Computed values

When Ni on V's site in Ca2V2O7 in C2/m is calculated with HSE06, the transition level above valence band (-1/-2) is 2.27 eV, the transition level below conduction band (-1/-2) is 2.51 eV, the transition level above valence band (-2/-3) is 4.30 eV and the transition level below conduction band (-2/-3) is 0.48 eV.
When a F vacancy defect in rutile magnesium fluoride in P4₂/mnm, tetragonal is calculated with r2SCAN with HSE06 band edges, the transition level above valence band (+1/0) is 6.96 eV, the transition level below conduction band (+1/0) is 2.51 eV, the transition level above valence band (0/-1) is 8.29 eV and the transition level below conduction band (0/-1) is 1.19 eV.
When a Si vacancy defect in Ag₂CdSiSe₂S₂ in C2, monoclinic is calculated with HSE06, the transition level above valence band (+2/+1) is 0.62 eV, the transition level below conduction band (+2/+1) is 1.10 eV, the transition level above valence band (-1/-2) is 1.00 eV and the transition level below conduction band (-1/-2) is 0.72 eV.
We ran r2SCAN with HSE06 band edges on a Hf vacancy defect in Sr₂Hf₃O₈ in C2/m, monoclinic (Wyck. 4h, x/a = 0, y/b = 0.26, z/c = 0.5) and found that its transition level above valence band (+3/+2) is 0.61 eV, its transition level below conduction band (+3/+2) is 5.34 eV, its transition level above valence band (+2/+1) is 1.18 eV, its transition level below conduction band (+2/+1) is 4.77 eV, its transition level above valence band (+1/0) is 1.31 eV and its transition level below conduction band (+1/0) is 4.64 eV.
When a Cu-on-Zr substitution in amorphous ZrO₂ (averaged over sites) is calculated with HSE06 (remark: this method failed its lab check; a learned potential made the glass), the transition level above valence band (-1/-2) is 1.41 eV, the transition level below conduction band (-1/-2) is 3.80 eV, the transition level above valence band (-2/-3) is 3.57 eV and the transition level below conduction band (-2/-3) is 1.64 eV.
We ran HSE06 on Al on Hf's site next to F on O's site in monoclinic HfO2 in P21/c and found that its transition level above valence band (+1/0) is 0.38 eV and its transition level below conduction band (+1/0) is 5.31 eV.
When a native Mg interstitial in ordered Mg₀.₇₅Zn₀.₂₅O in P4/mmm, tetragonal is calculated with DD-RSH-CAM (remark: further charges may be stable), the transition level above valence band (+2/+1) is 5.19 eV, the transition level below conduction band (+2/+1) is 1.30 eV, the transition level above valence band (+1/0) is 5.68 eV and the transition level below conduction band (+1/0) is 0.81 eV.
When Cl on O's site in LiNbO2 in P63/mmc is calculated with HSE06, the transition level above valence band (+1/0) is 1.67 eV, the transition level below conduction band (+1/0) is 0.73 eV and the transition level above valence band (0/-1) is 2.14 eV.